First-principles data

(100) tetragonal PbCeV2O8 surface (I-4m2)
functional: PET-MAD
non-dissociative CH4 adsorption energy for structures optimised and evaluated with a machine-learning interatomic potential: -0.58 eV